Computed values

1. (210)-oriented ThCu4Zn surface [F-43m, no. 216]: r2SCAN meta-GGA γ_surf 1.69 J m-2
2. Ag13In5 [Pm, no. 6]: r2SCAN meta-GGA average Ag Bader charge -0.12 e, average In Bader charge 0.32 e
3. SrCo3Ga2 [P6/mmm, no. 191], same cell size and shape as SrIr3Ga2: DFT-LDA density of states within about 0.2 eV of the Fermi energy 1.517 states/eV per atom, spin polarization near the Fermi level -63.23 %, maximum local spin moment 0.791 μ_B
4. La6SnGe2Te3 [C2/m, no. 12]: r2SCAN+rVV10 5d-projected electron count per La site in the occupied bands 2.0, 4f-projected electron count per La site in the occupied bands 0.1, La 4f-band center vs. EF (occupied states) -1.25 eV, 5s-projected electron count per Sn site in the occupied bands 1.3, Sn 5s-band center vs. EF (occupied states) -6.36 eV, 5p-projected electron count per Sn site in the occupied bands 3.0
5. KVCl2F2 [Cmmm, no. 65]: r2SCAN+U largest sphere-integrated spin magnetic moment 1.53 μ_B, energy difference E_non-AM − EAM between the most stable non-altermagnetic and altermagnetic orders -3.6 meV per magnetic atom
6. Au5In4Ge [P1, no. 1]: r2SCAN meta-GGA EFG tensor eigenvalue Vzz for Ge 3.27 ×10²¹ V/m², Ge-site field-gradient asymmetry parameter 0.44, magnitude of the Ge quadrupole coupling constant 15.5 MHz, highest NQR transition frequency for Ge 2.55 MHz
7. Hf2ZrTa3Cu2 [I4mm, no. 107]: r2SCAN meta-GGA density of states within about 0.4 eV of the Fermi energy 0.910 states/eV per atom, highest phonon frequency at q = 0 for the cell used in the calculation 198.4 cm⁻¹, formation energy referenced to the P4/mmm phases of HfZr2Cu and HfTa2Cu 35.95 meV per atom
8. Sr6ZrO8 [Fm-3m, no. 225], F on the O site (FO), 24e (0.21, 0, 0): r2SCAN with HSE06 band edges (remark: further charges may be stable) (+1/0) thermodynamic transition level above the valence band edge 4.91 eV, donor ionization energy (+1/0) 0.39 eV
9. Sr2Si5N8 [Pmn2_1, no. 31]: r2SCAN meta-GGA computed bandgap energy 3.73 eV; vs experimental value: optical gap = 4.4 eV (approximate, reflection spectrum)
10. Pb2NiTeO6 [Fm-3m, no. 225]: r2SCAN+U avg. Bader vol. (Pb) 19.1 Å3, avg. Bader vol. (Ni) 8.4 Å3, avg. Bader vol. (Te) 8.1 Å3, avg. Bader vol. (O) 12.0 Å3
11. Y3Zr3NbN8 [R-3m, no. 166]: r2SCAN meta-GGA reflectance dip wavelength 670 nm, reflectance at the local minimum of the reflection spectrum 5 %
12. amorphous Si–O–Li (21.3 at.% Si, 54.7 at.% O and 24 at.% Li): r2SCAN+rVV10 (remark: a learned potential made the glass) harmonic vibrational heat capacity per unit mass at 100 K 0.334 J g⁻¹ K⁻¹, harmonic vibrational heat capacity per unit mass at 150 K 0.548 J g⁻¹ K⁻¹, harmonic vibrational heat capacity per unit mass at 200 K 0.725 J g⁻¹ K⁻¹, harmonic vibrational heat capacity per unit mass at 250 K 0.867 J g⁻¹ K⁻¹, harmonic vibrational heat capacity per unit mass at room temperature 0.980 J g⁻¹ K⁻¹, harmonic vibrational heat capacity per unit mass at 400 K 1.14 J g⁻¹ K⁻¹
13. B2 MgAu [Pm-3m], (110) surface, ending in MgAu over MgAu: r2SCAN meta-GGA isotropic surface stress f (tensile positive) 1.5 N/m
14. (010)-oriented GeSe2 surface [Fdd2, no. 43], terminated by Se over Se and Ge, from the bulk band edges: HSE06 hybrid DFT surface IP 6.39 eV
15. PdCu2Au9 [P4/mmm, no. 123]: r2SCAN meta-GGA free-carrier plasma energy without interband screening 7.54 eV, lowest unscreened intraband plasma energy over electric-field directions 7.46 eV, localised surface plasmon Q factor (−ε1/ε2) for 633 nm light 0.98, solar absorptivity of the opaque material 26 %, visible transmittance T_vis at a film thickness of 10 nm 41 %, width of the hyperbolic region 0.00 eV
16. RhCuZn2 [P4/mmm]: r2SCAN meta-GGA maximum ρλ over the transport axes 18.4 ×10⁻¹⁶ Ω m²